First-principles data

Formula, Symmetry, System, Theory, "Spectral weight on magnetic ions normalised to the total at the poorer edge of the DMFT energy gap, assigned 0 if there is no gap or a broad band sets it [%]"
ordered Hf0.25Ti0.75N, Cmmm, -, PBEsol+DMFT at 600 K, 0.00
B2 TaMo, -, "u: 3.0, double counting: fixed, bands: r2scan, kelvin: 600", r2SCAN+DMFT at 600 K with U = 3 eV and a fixed double counting, 0.00